Simulation summary

r2SCAN+rVV10 run on triclinic Br8 O2 P2 (space group No. 2) finished: volume = 30 Å3/atom
DFT (PBEsol) run on B1 RbI finished: compression modulus = 11 GPa [experiment: bulk modulus = 10.8 GPa (298 K, compressibility)]
r2SCAN meta-GGA run on orthorhombic Ba2 Mg1 O3 (space group No. 71) finished: ρ = 5.44 g cm⁻³, signed distance to the hull of all other phases (positive above) = 186 meV atom⁻¹, cohesion energy = 5.03 eV/atom
r2SCAN meta-GGA run on TiRhBi (space group F-43m) finished: ρ = 9.88 g cm⁻³, signed distance to the hull of all other phases (positive above) = -60 meV atom⁻¹, cohesion energy = 4.74 eV/atom
r2SCAN meta-GGA run on monoclinic Hf1 Mo1 O7 Te1 (space group No. 8), no spin finished: ρ = 4.67 g cm⁻³, cohesion energy = 5.70 eV/atom
r2SCAN meta-GGA run on cubic Li2 Mg1 Tl1 (space group No. 225) finished: electronic density of states near the Fermi level (within about 0.2 eV) = 0.285 states/eV per atom, average v_F = 10.63 10⁵ m/s
r2SCAN meta-GGA run on Pd6InPo2 (space group P4mm) finished: formation enthalpy = -0.3 eV/atom
DFT-LDA run on orthorhombic C1 N2 Ti2 V1 (010) (space group No. 71), 8.3 Å film finished: electronic density of states near the Fermi level (within about 0.2 eV) = 0.394 states/eV per atom
HSE06 hybrid DFT run on YLF (LiYF4) finished: computed minimum direct band gap = 10.34 eV [experiment: band gap = 10.48 eV]
r2SCAN+rVV10 run on orthorhombic Au1 Li3 S2 (space group No. 72) finished: Brillouin figure (n⁷p²/ρv)_max = 1116.7 10⁻⁹ m² s/kg, mean refractive index change per unit pressure = 21.40 10⁻³ per GPa, stress-optical constant C_max = 30.87 per TPa, largest longitudinal-mode acousto-optic figure of merit = 67.9 10⁻¹⁵ s³/kg
DFT (PBE) run on tetragonal B1 Ba3 Cl1 S4 (space group No. 140) finished: magnetization M = 0.0 Bohr magnetons per atom
r2SCAN+D3 run on Mg(HSO4)2·2H2O (space group P-1) finished: magnetization M = 0.0 Bohr magnetons per atom
r2SCAN meta-GGA run on rhombohedral As1 Na1 Te2 (space group No. 166) finished: ε_s = 112
r2SCAN+rVV10 run on MnSbO4 (space group Cmmm) finished: computed E_gap = 1.4 eV
r2SCAN meta-GGA run on Li4Mo3O11 (space group C2), no spin finished: computed minimum direct band gap = 4.41 eV
r2SCAN+rVV10 run on monoclinic O6 Si2 Sn1 (space group No. 15) finished: volume = 12 Å3/atom